Computed values

[SevenNet-l3i5 (machine-learned potential)] Zr2MnPt9 in P4/mmm: volume of the unit cell = 195.9 Å³, number of formula units Z = 1, volume per atom = 16.33 Å³
[DFT (PBEsol)] HfRuNiSi2 in Cccm: unit-cell volume = 283.9 Å³, number of formula units Z = 4
[MACE-MPA-0 (machine-learned potential)] C3HfSi2 in P3m1: unit cell volume (Z = 2) = 149.2 Å³
[SevenNet-l3i5 (machine-learned potential)] Ga4Al2P3As3 in P3m1: conventional cell volume (12 atoms) = 266.1 Å³
[r2SCAN meta-GGA] N2OTi2 in P1: cell volume V = 419.2 Å³, number of formula units Z = 8
[r2SCAN+rVV10] GeTe4Tm2 in Pc: cell volume V (Z = 8) = 1756 Å³
[r2SCAN meta-GGA] N9Nb7 in P3121: conventional cell volume = 548.2 Å³, number of formula units Z = 3, volume per atom = 11.42 Å³
[r2SCAN meta-GGA] C3InNb4 in P63/mmc: volume of the unit cell = 216.1 Å³, number of formula units Z = 2
[PET-OMat-S (machine-learned potential)] HfN2Zr in C2/m: unit-cell volume = 190.3 Å³, number of formula units Z = 4, volume per atom = 11.90 Å³
[HISS] AsTa in Fm-3m: volume of the unit cell (Z = 4) = 140.3 Å³
[DFT (PBEsol)] Ga5N6Y in P-3m1: unit cell volume = 122.7 Å³, number of formula units Z = 1
[r2SCAN meta-GGA] PtTa3 in Pm-3n: volume of the unit cell (Z = 2) = 138.1 Å³
[DFT (PBEsol)] CuMoPd2 in I4/mmm: volume of the unit cell (8 atoms) = 110.7 Å³, volume per atom = 13.83 Å³
[r2SCAN+rVV10] As2O7Si2 in P321: unit cell volume = 174.6 Å³, number of atoms in the cell = 11
[r2SCAN meta-GGA] B2H2Li5 in P-6m2: cell volume V (9 atoms) = 105.5 Å³
[DFT (PBE)] CN4Nb4 in I4/m: unit cell volume (18 atoms) = 211.9 Å³, volume per atom = 11.77 Å³
[r2SCAN meta-GGA] CaGa2SiN4 in I-42m: cell volume V = 187.5 Å³, number of formula units Z = 2, volume per atom = 11.72 Å³
[PET-OMat-S (machine-learned potential)] Sr2CaMgCu4P4 in C2/m: volume of the unit cell = 453.8 Å³, number of formula units Z = 2
[r2SCAN meta-GGA] Pt3AgO in C2/m: cell volume V (Z = 32) = 2370 Å³
[r2SCAN+rVV10] GeSeTe in P21/m: cell volume V = 155.8 Å³, number of atoms in the cell = 6
[r2SCAN meta-GGA] C8Sc3Zr6 in R3: conventional cell volume (hexagonal axes, Z = 3) = 710.4 Å³, volume per atom = 13.93 Å³
[PET-OMat-S+D3(BJ) (machine-learned potential)] berndtite (S2Sn) in P-3m1: unit cell volume (Z = 1) = 67.89 Å³
[r2SCAN meta-GGA] Ag7Zn in Fm-3m: unit cell volume = 540.8 Å³, number of formula units Z = 4, volume per atom = 16.90 Å³
[DFT (PBEsol)] Be3MgS2Te2 in R3m: unit cell volume (hexagonal axes) = 483.7 Å³, number of formula units Z = 3